[r²SCAN] intermetallic Fe3Rh12Ir (space group P4/mmm): shortest Fe–Rh bond length = 2.64 Å, NN Rh–Rh separation = 2.67 Å, shortest Rh–Ir bond length = 2.68 Å
[HSE06] Li2B3O4N (space group Cmc21): computed bandgap energy = 8.0 eV
[r²SCAN] Zr4ZnSiC2 (space group P-6m2): volume per atom = 17 Å3/atom
[r2SCAN+U] Ni2FeO2(BO3) (space group Pbam): Bader volume averaged over Ni sites = 8.6 Å^3, Bader volume averaged over Fe sites = 7.5 Å^3, Bader volume averaged over B sites = 1.6 Å^3, Bader volume averaged over O sites = 11.7 Å^3
[PBEsol] indium silicide (InSi5) (space group P4/mmm): volume per atom = 16 Å3/atom
[LDA (VWN)] iridium antimonide (Ir7Sb) (space group Fm-3m), in the Pt7Sb lattice: computed bandgap energy = 0.0 eV
[PBEsol] intermetallic HfIrCu (space group Cmcm): D(E) averaged from about 0.2 eV below to about 0.2 eV above E_F = 0.574 states/eV per atom, G_VRH = 72.99 GPa, Young's modulus (Voigt–Reuss–Hill average) = 195.4 GPa, Poisson's ratio from the Hill-averaged bulk and shear moduli = 0.338, v_L (polycrystal) = 4.431 km/s, transverse elastic wave velocity in the polycrystal = 2.191 km/s
[r²SCAN] lead bismuth oxide (PbBi6O12) (space group R-3): EFG V_zz (Pb) = 11.4 ×10²¹ V/m², Pb-site field-gradient asymmetry parameter = 0.00, EFG V_zz (Bi) = 12.6 ×10²¹ V/m², Bi-site field-gradient asymmetry parameter = 0.82, unsigned quadrupole coupling constant (QCC) of Bi = 128 MHz, highest NQR transition frequency for Bi = 20.1 MHz
[HSE06] SrSiAs2 (110) surface (space group I-42d), 12.6 Å thick film: computed bandgap energy = 1.6 eV
[r²SCAN] potassium nickel antimonide (KNiSb) (space group Cmcm): compression modulus = 24 GPa
[r2SCAN+rVV10 with HSE06 band edges] Fm-3m Au(111) on C2/c CaGa4O7(110) (remark: this method failed a lab check: a barrier's change between two metals on one substrate): n-type Schottky barrier height = 2.02 eV, p-type Schottky barrier height = 2.47 eV
[r²SCAN] Ti2CoRh (space group P4/mmm): volume-normalised absorption cross-section of a small spherical particle in water over 400–700 nm = 9.4 μm²/μm³, volume-normalised absorption cross-section of a small spherical particle in water over 700–1350 nm = 6.4 μm²/μm³
[r2SCAN+rVV10] tantalum nickel selenide (TaNi2Se2) (space group Pnma): sliding energy barrier = 1.68 meV/Å², sliding energy barrier (higher value if there are two interlayer gaps) = 1.68 meV/Å²
[r²SCAN] intermetallic Ca3Rh3Zn8 (space group Immm): shortest Rh–Zn bond length = 2.51 Å, shortest Ca–Rh bond length = 2.97 Å, shortest Ca–Zn bond length = 3.02 Å
[r2SCAN+rVV10] Sr3SnS4 (space group I4/mmm), (101) surface, ending in half a plane of SnS over SrS, from the bulk band edges: surface electron affinity = 3.1 eV
[r²SCAN] intermetallic MnRh4Zn3 (space group Pmmm): shortest Mn–Rh bond length = 2.58 Å, shortest Rh–Zn bond length = 2.59 Å
[r2SCAN+rVV10] fluorite-type SrF2(111) with a Sc(0001) overlayer (remark: this method failed a lab check: a work of adhesion's change between two substrates): separation work = 0.720 J m-2, work of adhesion W_ad (at most 2γ_metal) = 0.717 J m-2, contact angle θ = 121 degrees
[r2SCAN + SOC] 2H-LiNbS2 (space group P63/mmc), holes (remark: The undoped crystal's own electrons and holes change the coefficient by 10 μV/K or more up to 10¹⁸ per cm³ at 900 K, and the second set's often at heavier doping and lower temperature too. Those values hang on the gap, and on giving electrons and holes the same relaxation time. r2SCAN usually makes a gap too narrow. HSE06 gives these bands a gap of 1.14 eV): peak relaxation-time-normalized power factor at 300 K with S at least 100 μV K⁻¹ in absolute value = 2.9 ×10¹⁰ W/(m K² s), peak relaxation-time-normalized power factor at 600 K with S at least 100 μV K⁻¹ in absolute value = 9.2 ×10¹⁰ W/(m K² s)
[r2SCAN+rVV10 and r2SCAN] HgCd2Te3 (space group Cc) (remark: signs depend on the cell's orientation): piezoelectric constant d11 = 1.9 pC/N, piezoelectric constant d12 = -1.9 pC/N, piezoelectric constant d13 = 0.0 pC/N, piezoelectric constant d15 = 2.7 pC/N, piezoelectric constant d24 = 3.4 pC/N, piezoelectric constant d26 = -3.2 pC/N
[r²SCAN] intermetallic Sc5Zr (space group Amm2) (remark: metallic, and in good metals electrons carry most of the heat): B/G ratio = 1.70, longitudinal elastic wave velocity (v_l) = 5.55 km/s, transverse acoustic velocity = 3.19 km/s, average speed of sound = 3.54 km/s, Debye temperature θ_D = 363 K, minimum phonon thermal conductivity = 0.79 W/(m K)
[r²SCAN] intermetallic Hf2Ga2Al (space group Fdd2): enthalpy of formation = -0.6 eV/atom
[r²SCAN] SrZn7Al5 (space group Imm2): plasma frequency = 5.53 eV, root-mean-square Fermi velocity = 8.13 ×10⁵ m/s, figure of merit ρ_0λ = 14.1 ×10⁻¹⁶ Ω m², lowest free-carrier plasma energy = 4.58 eV, plasma frequency along the direction where it is highest = 6.51 eV, electrical resistivity times electron mean free path (ρ·λ) for transport along the best axis = 11.2 ×10⁻¹⁶ Ω m²
[r²SCAN] Ni6GaSb (space group P4/mmm): plasma frequency = 1.67 eV, root-mean-square Fermi velocity = 1.33 ×10⁵ m/s, figure of merit ρ_0λ = 29.7 ×10⁻¹⁶ Ω m², lowest free-carrier plasma energy = 1.18 eV, plasma frequency along the direction where it is highest = 1.87 eV, electrical resistivity times electron mean free path (ρ·λ) for transport along the best axis = 24.5 ×10⁻¹⁶ Ω m²
[r²SCAN] thallium iron sulfide (TlFeS2) (space group C2/m): stiffness coefficient c44 = 7.6 GPa, stiffness coefficient c55 = 8.0 GPa, stiffness coefficient c66 = 4.2 GPa, stiffness coefficient c15 = 1.7 GPa, stiffness coefficient c25 = 1.4 GPa, stiffness coefficient c35 = -1.2 GPa
[r2SCAN with HSE06 band edges] TlAlGeS3 (space group P21/m), As on Ge's site: ZPL energy for hole capture by the 0 charge state = 0.86 eV, Franck–Condon relaxation energy on hole trapping by the 0 charge state = 0.58 eV, average phonon energy ⟨ħω⟩ for hole trapping at a defect of charge 0 = 22 meV, S (Huang–Rhys, lower bound) for h⁺ capture at q = 0 = 26.1, classical barrier ΔE_b for non-radiative hole capture in the 0 charge state = 0.04 eV
[LDA (VWN)] ZB indium phosphide: computed smallest direct gap = 0.359 eV [expt.: band gap 1.35 eV (cubic (-43m))]
[r2SCAN + SOC] intermetallic Co3Ir (space group I4/mmm): MAE/V = 4.47 MJ/m³, E_MAE = 0.45 meV per magnetic atom, magnetic anisotropy field H_K = 6.8 T, hardness parameter κ = 1.44, BH_max limit = 540 kJ/m³, spin magnetisation = 1.65 T
[HSE06] indium niobium sulfide (InNbS2) (space group P63/mmc): computed bandgap energy = 0.0 eV
[r²SCAN] RaUSi2O8 (space group Cmcm): EFG V_zz (Ra) = 14.4 ×10²¹ V/m², Ra-site field-gradient asymmetry parameter = 0.62, EFG V_zz (U) = 84.9 ×10²¹ V/m², U-site field-gradient asymmetry parameter = 0.15, EFG V_zz (Si) = 1.46 ×10²¹ V/m², Si-site field-gradient asymmetry parameter = 0.52
[HSE06] intermetallic Mg4LiAg2 (space group R-3m), in the Mg4PdAg2 lattice: computed bandgap energy = 0.0 eV
[PBEsol] RbCa3ZnPAs2 (space group Pmm2) (remark: doubtful: the gap is so narrow that the bands may be inverted): harmonic mean of the directional hole effective masses = 0.564 m0
[r2SCAN + SOC] AgMgGaF6 (space group P-31c), holes (remark: The holes are so heavy that they may hop rather than move in bands, which the calculation assumes): thermopower S with 1e+18 carriers/cm³ at 900 K = 872 uV/K, thermopower S with 1e+19 carriers/cm³ at 900 K = 673 uV/K, thermopower S with 1e+20 carriers/cm³ at 900 K = 475 uV/K, thermopower S with 1e+21 carriers/cm³ at 900 K = 275 uV/K